Simulation summary

DFT (PBEsol) gives Zr<sub>2</sub>MoGe<sub>2</sub> (No. 127) a compression modulus of 166 GPa.
r2SCAN meta-GGA predicts that yttrium oxycyanamide (No. 164) has a phonon cutoff frequency of 2229 cm-1, a frequency of the uppermost LO branch as q → 0 of 2229 cm-1, a centroid of the phonon DOS of 462 cm-1, a T<sub>D</sub> derived from the average phonon frequency of 887 K, a largest phonon band gap of 717 cm-1 and a zero-point vibrational energy of 86.0 meV atom⁻¹.
r2SCAN+rVV10 with HSE06 band edges gives the Pd<sub>16</sub>S<sub>7</sub> (110) [I-43m]/GaSb (110) [F-43m] contact (remark: this method failed a lab check: a barrier's change between two metals on one substrate) an electron injection barrier of 0.47 eV and a hole injection barrier of 0.15 eV.
HSE06 hybrid DFT gives NiCoCm<sub>2</sub>O<sub>6</sub> (No. 148) a largest absolute local magnetic moment on Cm (within atomic spheres) of 6.42 μB, a maximum absolute local magnetic moment on Ni (atomic-sphere integration) of 1.60 μB and a maximum absolute local magnetic moment on Co (atomic-sphere integration) of 1.31 μB.
r2SCAN meta-GGA gives weberite strontium pyroantimonate a Pugh ratio (K/G) of 1.68, a longitudinal wave velocity of 6.75 km s⁻¹, a v<sub>t</sub> of 3.89 km s⁻¹, a v<sub>m</sub> of 4.32 km s⁻¹, a θ<sub>D</sub> of 538 K and a lower limit of lattice thermal conductivity of 1.4 W/mK.
r2SCAN meta-GGA gives Y<sub>10</sub>In<sub>3</sub>Sn<sub>3</sub> (No. 189) a compression modulus of 61 GPa.
r2SCAN with spin–orbit coupling predicts that rhodium triantimonide (No. 204) (remark: The undoped crystal's own electrons and holes change the coefficient by 10 μV/K or more up to 10¹⁸ per cm³ at 300 K, up to 10¹⁹ at 600 K and up to 10¹⁹ at 900 K, and the second set's often at heavier doping and lower temperature too. Those values hang on the gap, and on giving electrons and holes the same relaxation time. HSE06 gives these bands a gap of 0.09 eV) has an undoped Seebeck coefficient at 300 K in the density-of-states scattering model of 69 μV K⁻¹, an undoped Seebeck coefficient at 600 K in the density-of-states scattering model of 39 μV K⁻¹ and an undoped Seebeck coefficient at 900 K in the density-of-states scattering model of 31 μV K⁻¹.
r2SCAN meta-GGA gives magnesium orthogermanate (No. 74) (evaluated at temperature T = 300 K) a 50% quantile of the κ<sub>L</sub>-weighted phonon frequency distribution for a 100 nm grain size of 119 cm-1 and a 90% quantile of the κ<sub>L</sub>-weighted phonon frequency distribution for a 100 nm grain size of 321 cm-1.
r2SCAN meta-GGA gives Li<sub>2</sub>CaPbCl<sub>6</sub> (No. 146) (+3% strain applied along the [0001] axis) a ΔE vs. the undeformed cell of 1.462 meV atom⁻¹ and an applied uniaxial stress (σ > 0 for tension) of 0.743 GPa.
HSE06 hybrid DFT predicts that Tl2Sr3Cl8 (C2/m) has a calculated bandgap energy of 5.35 eV.
DFT-LDA gives monoclinic RbPBr6 (C2/m) (at the lattice parameters of RbPCl6) a N(E) within ~0.2 eV of E<sub>F</sub> of 0.153 states/eV per atom.
DD-RSH-CAM with spin-orbit coupling predicts that Be<sub>2</sub>Ge<sub>2</sub>As<sub>3</sub>P (No. 5) has a calculated bandgap energy of 1.25 eV.
r2SCAN shifted to the HSE06 gap gives Rb<sub>2</sub>Ga<sub>2</sub>O(BO<sub>3</sub>)<sub>2</sub> (No. 14) a direct absorption onset at α = 1 μm⁻¹ of 6.12 eV, a calculated excess of the optical onset over the energy gap of 0.50 eV, a direct absorption onset at α = 10 μm⁻¹ of 7.06 eV, an optical absorption coefficient for vertical transitions at a wavelength of 589 nm of 0.00 per μm and a maximum theoretical PV efficiency for a 0.5-micrometer-thick absorber (direct absorption only) of 0.0 %.
r2SCAN meta-GGA gives LaAlUO<sub>6</sub> (No. 163) an average partial charge on lanthanum by Bader partitioning of 2.28 e, an average partial charge on aluminum by Bader partitioning of 2.59 e, an average partial charge on uranium by Bader partitioning of 2.97 e and an average partial charge on oxygen by Bader partitioning of -1.31 e.
r2SCAN meta-GGA predicts that BaCu<sub>5</sub>P<sub>3</sub> (No. 63) has an absorption cross section per unit volume of a small sphere in water from 400 to 700 nm of 12 μm²/μm³ and an absorption cross section per unit volume of a small sphere in water from 700 to 1350 nm of 10 μm²/μm³.
HSE06 hybrid DFT gives PdCl4 (C2/c) a calculated bandgap energy of 1.83 eV.
r2SCAN+rVV10 gives rhombohedral graphite (C) (R-3m) (at 3 GPa) a relative change in volume ΔV/V<sub>0</sub> of -5.261 %.
r2SCAN meta-GGA gives Nb<sub>2</sub>Ni<sub>2</sub>Rh (No. 127) a lightness in the CIE L*a*b* color space of 78, an a* value of 0.00, a yellowness (b*) of -5 and a CIELAB chroma C* of 5.
DFT (PBEsol) gives PbMg<sub>4</sub>Se<sub>5</sub> (No. 44) a calculated bandgap energy of 1.52 eV.
r2SCAN+U predicts that Mn(VO)2(PO4)2 (P21/c) has a 11 component of the elastic stiffness tensor in Voigt notation of 263 GPa, a 12 component of the elastic stiffness tensor in Voigt notation of 71.4 GPa, a 13 component of the elastic stiffness tensor in Voigt notation of 65.2 GPa, a 22 component of the elastic stiffness tensor in Voigt notation of 162 GPa, a 23 component of the elastic stiffness tensor in Voigt notation of 66.7 GPa and a 33 component of the elastic stiffness tensor in Voigt notation of 104 GPa.
evGW0@PBEsol predicts that CdHgBe2Te4 (P3m1) has a calculated lowest direct band-gap energy E<sub>dir</sub> of 1.331 eV.
r2SCAN meta-GGA predicts that Ca<sub>2</sub>PO<sub>3</sub>N (No. 62) has an average high-frequency dielectric constant ε<sub>∞</sub> of 3.39.
HSE06 hybrid DFT predicts that interstitial titanium (Ti<sub>i</sub>) diffusion in magnesium oxide (2+ charge state, unpaired electrons: 2) (remark: In r2SCAN a form with the displaced host atom further from the guest, or the host further rearranged, lies up to 0.2 eV below the lowest compact form) has an E<sub>m</sub> (3D) of 0.89 eV.
r2SCAN meta-GGA gives LaSc<sub>2</sub>ZrO (No. 123) a free-carrier plasma energy without interband screening of 3.44 eV, a lowest bare plasma energy over all polarisations of 3.07 eV, a lowest plasmon energy of 8.52 eV, a Q<sub>LSP</sub> (−ε′/ε″) at 633 nm of 0.26, a solar absorptivity of the opaque material of 38 % and a T<sub>vis</sub> of a 10 nm film of 25 %.